First-principles data

r2SCAN+rVV10 gives Tl2Hg5Te8 (space group I-4m2, No. 119) a magnetic moment per formula unit of 0.00 μB.

r2SCAN gives TaFeB3 (space group Cmcm, No. 63) a total magnetic moment of 0.00 μB per formula unit.

HSE06 predicts that Ba2Th3O8 (space group P-1, No. 2) has a net magnetisation per formula unit of 0.00 μ_B.

rev-vdW-DF2 predicts that BaThS4 (space group P21) has a total spin moment of 0.00 μB per formula unit.